{"formula": "PbI2", "sg": "P-3m1, #164", "xc": "r²SCAN+rVV10", "conventional cell volume (Z = 3) [Å³]": 382.3}
{"formula": "Rh2Ac", "sg": "Fd-3m, #227", "xc": "GGA-PBEsol", "unit-cell volume [Å³]": 460.6, "number of formula units Z": 8, "volume per atom [Å³]": 19.19}
{"formula": "Bi2GaTi3Zr3", "sg": "P-62m, #189", "xc": "GGA-PBEsol", "cell volume [Å³]": 181.4, "number of formula units Z": 1}
{"formula": "Ca3BaS4", "sg": "P4/mmm, #123", "xc": "MS0", "volume of the unit cell [Å³]": 210.0, "number of formula units Z": 1, "volume per atom [Å³]": 26.25}